DFT results

1. Cr2Si (P42/mmc, no. 131): r²SCAN magnetic moment per formula unit 0.00 μB
2. Y2Nb3FeGe4 (C222): v2-sregTM (remark: another spin order may be lower) net moment 2.52 μB/formula unit
3. Ba2Pt (P-3m1, no. 164): r²SCAN+rVV10 total magnetization 0.00 μB per formula unit
4. NaGaAs (P4/nmm, no. 129): r²SCAN total magnetic moment 0.00 μB per formula unit
5. Li2ReBr6 (P-31m): r²SCAN+rVV10 (remark: not the ground state) total magnetization 3.00 μB per formula unit
6. Tl3Sb3O11 (R-3, no. 148): r²SCAN (remark: the magnetic order is undecided) net magnetic moment 0.00 μB per formula unit
7. Fe3GeH (Pm-3m, no. 221): r²SCAN net magnetic moment 7.9 μB per formula unit
8. FeAg (P4/mmm): r²SCAN magnetic moment 3.0 μB per formula unit
9. Pd4Al9O16 (P-3m1, no. 164): r²SCAN total magnetic moment per formula unit 0.55 μB
10. Pd3Al4Ge (R3m, no. 160): r²SCAN net moment m per formula unit 0.00 μB
11. Li2ZnSnS4 (Pc, no. 7): r²SCAN+rVV10 total spin moment 0.00 μB per formula unit
12. LiCd2BrCl4 (R3m, no. 160): r²SCAN+D4 net magnetic moment 0.00 μB per formula unit
13. TiRuCoCu (Pmmm): LDA (remark: another spin order may be lower) magnetic moment per formula unit 1.24 μB
14. Fe5Ir (Cmmm): N12 magnetic moment 12.88 μB/formula unit
15. TiCo2Al2 (I4/mmm, no. 139): LDA (remark: another spin order may be lower) net moment m per formula unit 2.32 μB
16. AgCuO2 (C2/m): r²SCAN total magnetic moment 0.00 μB/formula unit
17. V2Pt3S3Se7 (Cm, no. 8): r²SCAN+D3(BJ)-ATM (remark: another spin order may be lower) total magnetic moment 2.00 μB/formula unit
18. Mn3Mg2STe4 (R3m): r²SCANh (remark: not the ground state) magnetic moment per formula unit 15.0 μB
19. Fe2CoPt (Amm2, no. 38): PBE (remark: another spin order may be lower) magnetic moment 7.48 μB per formula unit
20. ZrSnO3 (R-3): vdW-DF-cx total magnetic moment per formula unit 0.00 μB
21. FeLi3 (Pm-3m): PBEsol (remark: another spin order may be lower) total spin moment 2.46 μB/formula unit
22. SrLaCd (I4/mmm, no. 139): r²SCAN magnetic moment 0.00 μB/formula unit
23. Co2NiCl5Br (Cm): vdW-DF2 (remark: another spin order may be lower) magnetic moment 8.00 μB per formula unit
24. Cu2IBr (P4/nmm, no. 129): HSE06+D3 net magnetic moment 0.00 μB/formula unit
25. Zr3ICl2 (C2/m, no. 12): vdW-DF-cx net moment per formula unit 0.00 μB
26. CuNbO3F (P-1): r²SCAN+rVV10 total magnetic moment 0.00 μB per formula unit
27. AgPdF6 (P-1, no. 2): r²SCAN total spin moment 0.00 μB per formula unit
28. Cs2KUBr6 (Fm-3m, no. 225): r²SCAN+U net moment m per formula unit 3.0 μB
29. NbMo (Cmmm, no. 65): r²SCAN magnetic moment 0.00 μB per formula unit
30. Pb4Se3S (P4/mmm, no. 123): r²SCAN+rVV10 total spin moment 0.00 μB/formula unit
31. Zr3Co3ZnHg2 (Amm2): r²SCAN (remark: another spin order may be lower) magnetic moment 2.41 μB/formula unit
32. Hf2VIr3 (R-3m, no. 166): r²SCAN total spin moment 0.00 μB/formula unit